DFT results

DFT (PBE) run on PdMoGe (P-62m) finished: cell volume = 138.9 Å³, number of formula units Z = 3, volume per atom = 15.43 Å³